{"compound": "PrCoSi", "space_group": "P4/nmm", "method": "DFT (r2SCAN)", "product of resistivity and electron mean free path along the least favourable axis [×10⁻¹⁶ Ω m²]": 68.6}
{"compound": "triclinic C12H12N10NiO4S2", "space_group": "No. 2", "method": "r²SCAN+rVV10", "bulk-to-shear modulus ratio": 2.61, "v_l [km s⁻¹]": 3.81, "transverse sound velocity [km s⁻¹]": 1.92, "average sound velocity [km s⁻¹]": 2.15, "Debye temperature θ_D [K]": 289, "minimum lattice thermal conductivity [W/(m·K)]": 0.87}
{"compound": "monoclinic Pd8InSb2", "space_group": "No. 12", "method": "DFT (r2SCAN)", "PDOS(E_F) of palladium 4d orbitals per eV per atom of Pd": 0.26, "PDOS(E_F) of indium 5s orbitals per eV per atom of In": 0.074, "PDOS(E_F) of indium 5p orbitals per eV per atom of In": 0.29, "PDOS(E_F) of antimony 5s orbitals per eV per atom of Sb": 0.071, "PDOS(E_F) of antimony 5p orbitals per eV per atom of Sb": 0.45}
{"compound": "orthorhombic Mn2Co2GeSi", "space_group": "No. 26", "method": "DFT (r2SCAN)", "magnetic moment per atom [μB/atom]": 1.33}
{"compound": "rhombohedral Li8TaNb7O24", "space_group": "No. 146", "system": "indium substituting for tantalum", "method": "the study of a defect (r²SCAN, along one configuration coordinate)", "defect emission linewidth (FWHM) at T = 300 K [eV]": 0.73, "defect electron-phonon coupling strength (Huang-Rhys S)": 25.7}
{"compound": "orthorhombic Sc2SiSb", "space_group": "No. 63", "method": "DFT (r2SCAN)", "R(450 nm) [%]": 44, "R(550 nm) [%]": 48, "R(633 nm) [%]": 45, "R(650 nm) [%]": 45}
{"compound": "trigonal NbW2MoS8", "space_group": "No. 156", "system": "-1.2% strain applied along the [1-100] axis", "method": "r²SCAN+rVV10", "average strain perpendicular to the loading direction [%]": 0.249}
{"compound": "triclinic TlMnGe2Cl8", "space_group": "No. 2", "method": "r²SCAN+U+rVV10 shifted to the HSE06 gap", "static index of refraction (electronic only)": 2.04, "electronic contribution to the dielectric constant": 4.18, "refractive index at a wavelength of 589 nm": 1.95, "Δn(λ → ∞)": 0.125, "Δn at 589 nm": 0.211, "absorption threshold for vertical transitions at α = 1 μm⁻¹ [eV]": 1.62}
{"compound": "monoclinic La2Ge2Si", "space_group": "No. 12", "method": "DFT (r2SCAN)", "plasma energy [eV]": 3.08, "rms Fermi velocity ⟨v_F²⟩^(1/2) [×10⁵ m/s]": 4.45, "product of resistivity and mean free path [×10⁻¹⁶ Ω m²]": 25.6, "smallest intraband plasma frequency [eV]": 2.07, "largest intraband plasma frequency [eV]": 3.83, "electrical resistivity times electron mean free path (ρ·λ) for transport along the best axis [×10⁻¹⁶ Ω m²]": 20.3}
{"compound": "monoclinic VSiP", "space_group": "No. 12", "method": "DFT (r2SCAN)", "computed band-gap energy [eV]": 0.00}
{"compound": "Ba2RhPdIn6", "space_group": "Immm", "method": "DFT (r2SCAN)", "electric field gradient V_zz at Ba [×10²¹ V/m²]": 4.92, "η_Q(Ba)": 0.20, "abs(C_Q) for Ba [MHz]": 28.1, "position of the highest-frequency peak in the barium NQR spectrum [MHz]": 14.1, "electric field gradient V_zz at Rh [×10²¹ V/m²]": -0.92, "η_Q(Rh)": 0.86}
{"compound": "tetragonal LaZn2Al2", "space_group": "No. 123", "system": "at the lattice parameters of SrZn2Al2", "method": "hybrid DFT (HSE06)", "frequency of the lowest Γ-point optical mode (negative values denote imaginary frequencies) [1/cm]": 111.8}